{"compound": "B4 ZnO", "system": "nitrogen–lithium defect pair (N_O–Li_Zn)", "method": "HSE06 hybrid DFT", "remark": "the host may rearrange around Li_Zn–N_O(+2)", "metastable charge-state transition level (3+/2+) referenced to the VBM [eV]": 0.35, "metastable charge-state transition level (3+/2+) under the CBM [eV]": 2.18, "metastable charge-state transition level (2+/1+) referenced to the VBM [eV]": 1.25, "metastable charge-state transition level (2+/1+) under the CBM [eV]": 1.28}
{"compound": "V3N2", "space_group": "R-3c", "method": "r2SCAN meta-GGA", "color coordinate L*": 80, "a* value": 2, "CIELAB b*": 1, "colour coordinate C* (CIELAB)": 2}
{"compound": "InCrCl3", "space_group": "Pm-3m", "method": "r²SCAN+U", "total magnetic moment per atom [Bohr magnetons per atom]": 0.80}
{"compound": "amorphous HfSiO4–crystalline NbScC2 interface, with 4.5 O/nm² at the interface", "method": "r²SCAN with HSE06 band edges", "remark": "a learned potential made the glass; doubtful", "p-type barrier height [eV]": 4.65}
{"compound": "tetragonal Zn5Ga", "space_group": "P4/mmm", "method": "r2SCAN meta-GGA", "density of electronic states at ε_F [per eV per atom]": 0.25}
{"compound": "tetragonal MgHfNi2Bi2", "space_group": "I-42d", "system": "electrons in the conduction band", "method": "HSE06 + spin-orbit coupling", "Seebeck coefficient (1e+18 cm⁻³ doping, 300 K) [uV/K]": -547, "Seebeck coefficient (1e+19 cm⁻³ doping, 300 K) [uV/K]": -396, "Seebeck coefficient (1e+20 cm⁻³ doping, 300 K) [uV/K]": -212, "Seebeck coefficient (1e+21 cm⁻³ doping, 300 K) [uV/K]": -66}
{"compound": "tetragonal Ba2PdPt3Ge4", "space_group": "P-4m2", "method": "r2SCAN meta-GGA", "Ge 4s electron count per atom (filled states)": 1.6, "Ge 4s-band center vs. E_F (occupied states) [eV]": -8.62, "Ge 4p electron count per atom (filled states)": 3.0, "Ge 4p-band center vs. E_F (occupied states) [eV]": -3.26}
{"compound": "ZrS2", "space_group": "R-3m", "method": "HSE06 hybrid DFT", "calculated energy gap [eV]": 1.63, "measured": "ZrS2 (P-3m1): band gap = 1.82 eV"}
{"compound": "orthorhombic MnNpSn2S5", "space_group": "Cmc21", "method": "r²SCAN+rVV10", "formation energy [eV per atom]": -1.03}
{"compound": "cubic CrMn2Ga", "space_group": "Fm-3m", "system": "neutral manganese-on-chromium antisite (Mn_Cr), supercell of 32 atoms", "method": "PBEsol+DMFT", "maximum long-time d-shell magnetic moment in the paramagnetic phase [μB]": 2.247, "largest instantaneous d-electron local moment [μB]": 2.759}
{"compound": "tetragonal Ca2Au5Si", "space_group": "I4mm", "method": "r2SCAN meta-GGA", "EFG V_zz (Ca) [×10²¹ V/m²]": 3.06, "EFG asymmetry parameter η at the Ca site": 0.41, "absolute value of the nuclear quadrupole coupling constant of calcium [MHz]": 3.02, "highest zero-field quadrupole resonance frequency of the Ca nuclei [MHz]": 0.636, "EFG asymmetry parameter η at the Si site": 0.00}
{"compound": "orthorhombic Li3AlBi2", "space_group": "Ibam", "method": "r2SCAN meta-GGA", "phonon free energy at 50 K [meV/atom]": 31, "phonon free energy at 100 K [meV/atom]": 25, "phonon free energy at 200 K [meV/atom]": 2, "phonon free energy at 298 K [meV/atom]": -31, "phonon free energy at 600 K [meV/atom]": -175, "phonon free energy at 1000 K [meV/atom]": -426}
{"compound": "monoclinic Sr2Mg2Zn2Si3Ge", "space_group": "C2", "method": "PET-MAD-S 1.6 (machine-learned potential)", "isotropic shear modulus μ (Hill approximation) [GPa]": 41.06, "VRH Young's modulus [GPa]": 99.48, "ν (Hill average)": 0.211, "isotropic aggregate V_P [km/s]": 5.249, "polycrystalline transverse sound velocity [km/s]": 3.176, "Debye temperature Θ_D from the average sound velocity [K]": 379.6}
{"compound": "Zr8In", "space_group": "I4/mmm", "method": "PET-OMat-S (machine-learned potential)", "C44 [GPa]": 45.11, "ν (Hill average)": 0.344, "isotropic aggregate V_P [km/s]": 4.276, "polycrystalline transverse sound velocity [km/s]": 2.085, "Debye temperature Θ_D from the average sound velocity [K]": 245.1}
{"compound": "tetragonal CaPdCuGe2", "space_group": "I-4m2", "method": "r2SCAN meta-GGA", "remark": "metallic, and in good metals electrons carry most of the heat", "electronic thermal conductivity κ_e at room temperature estimated using the Wiedemann-Franz law [W/mK]": 38, "Pugh's ratio B/G": 2.60, "P-wave velocity V_P [km/s]": 4.62, "speed of sound (transverse waves) [km/s]": 2.33, "average speed of sound [km/s]": 2.61, "Debye temperature θ_D [K]": 296, "κ_min [W/mK]": 0.75}
{"compound": "orthorhombic Li2VO2(PO4)", "space_group": "Pna21", "method": "r2SCAN meta-GGA", "electron effective mass m_n* (density of states) [m_0]": 12, "conduction band effective density of states N_c at room temperature [cm⁻³]": 1.1e+21, "energy offset of the second conduction band from the first [eV]": 0.00, "hole effective mass [m_0]": 8.3, "m_h* (DOS) [m_0]": 12, "VB effective density of states at room temperature [cm⁻³]": 1.1e+21}